Computed values

formula; space group; theory; volume of the conventional unit cell [Å³]; number of formula units Z
orthorhombic In₂GaSb₂P; Imm2, no. 44; WC; 351.7; 2